DFT results

Formula & Space group & Theory & Remark & Result \\
\hline
Sn5PbS2Se2Te2 & Amm2 & PBEsol & - & unit cell volume (24 atoms) 660.4 Å³; volume per atom 27.52 Å³ \\
gallium-III & I4/mmm & TM & - & volume of the conventional unit cell (2 atoms) 33.98 Å³ \\
VW & Pm-3m & LDA & - & volume of the unit cell (Z = 1) 27.65 Å³ \\
AgCdInSe3 & Cm & PBEsol & - & unit cell volume 331.4 Å³; number of atoms in the cell 12 \\
monoclinic yttrium(III) oxide & C2/m & r2SCAN & - & cell volume (30 atoms) 412.5 Å³; volume per atom 13.75 Å³ \\
Na2SrCoO4 & I-42m & r2SCAN+U & - & unit cell volume 219.7 Å³; number of formula units Z 2; volume per atom 13.73 Å³ \\
Y4P3S & Pm-3m & LDA & - & cell volume (Z = 1) 168.1 Å³ \\
BaCa2PbSe & P4/mmm & WC & - & unit cell volume (Z = 1) 182.9 Å³ \\
InGa3B2N6 & P3m1 & PET-OMAD-S (machine-learned potential) & - & cell volume 122.1 Å³; number of formula units Z 1; volume per atom 10.17 Å³ \\
HgF & I4/mmm & r2SCAN+D3(BJ) & - & volume of the conventional unit cell 144.5 Å³; number of atoms in the cell 8; volume per atom 18.06 Å³ \\
B82-Zr2Al & P63/mmc & PET-MAD-S 1.6 (machine-learned potential) & - & volume of the conventional unit cell 123.4 Å³; number of atoms in the cell 6 \\
Ba2CoOsO6 & I4/mmm & PET-OMat-S (machine-learned potential) & not the ground state & volume of the unit cell 272.1 Å³; number of atoms in the cell 20 \\
RhPt & R-3m & PET-OMAD-S (machine-learned potential) & - & cell volume V (hexagonal axes) 85.18 Å³; number of atoms in the cell 6 \\
BaThAs2 & R-3m & r2SCAN & - & unit cell volume (hexagonal axes) 384.5 Å³; number of formula units Z 3; volume per atom 32.04 Å³ \\
ZnIn2Te2Se2 & C2 & HSE06 & - & unit-cell volume 437.0 Å³; number of formula units Z 2 \\
AuAgSn8 & C222 & PBEsol & - & volume of the conventional unit cell (Z = 2) 498.6 Å³ \\
Sn3SiO5 & P21 & r2SCAN & - & unit-cell volume (18 atoms) 285.7 Å³; volume per atom 15.87 Å³ \\
Bi2I4O13 & P212121 & r2SCANh & - & cell volume V (76 atoms) 1202 Å³ \\
Co4P4Te3Se & Pc & r2SCAN & - & unit cell volume 393.5 Å³; number of formula units Z 2 \\
LaYInCd & F-43m & rev-vdW-DF2 & - & volume of the unit cell (16 atoms) 455.4 Å³; volume per atom 28.46 Å³ \\
CaFeF4 & C2/c & r2SCAN+U & - & unit-cell volume (24 atoms) 308.2 Å³; volume per atom 12.84 Å³ \\
MnPSe4 & C2/m & r2SCAN+rVV10 & - & volume of the conventional unit cell (12 atoms) 255.4 Å³ \\
HfZr2NbN4 & I4/mmm & r2SCAN & - & unit cell volume 185.9 Å³; number of atoms in the cell 16 \\
Na3GdI2Br4 & C2 & r2SCAN & - & unit-cell volume (20 atoms) 691.6 Å³ \\
Mo2RuCoSi2 & Pmmm & PBE & - & unit cell volume 92.72 Å³; number of formula units Z 1 \\
CsRh2As2 & I4/mmm & PBEsol & - & unit-cell volume 230.9 Å³; number of formula units Z 2 \\
thallium(I) triiodide & R-3m & r2SCAN+rVV10 & - & cell volume (hexagonal axes, 12 atoms) 572.9 Å³ \\
scandium oxyorthosilicate & I41/amd & mBEEF & - & volume of the conventional unit cell (Z = 4) 403.0 Å³ \\
ZrTi2SnS8 & P2 & r2SCAN+D3(BJ) & - & unit cell volume 253.1 Å³; number of atoms in the cell 12 \\
NiCl2·4H2O & P21/c & r2SCAN+U+rVV10 & - & unit cell volume (60 atoms) 572.4 Å³; volume per atom 9.540 Å³ \\
La10Ir23 & P-3m1 & r2SCAN & - & volume of the conventional unit cell (Z = 1) 623.7 Å³ \\
YGaAl2N4 & Pm & PBEsol & - & volume of the conventional unit cell (8 atoms) 98.94 Å³ \\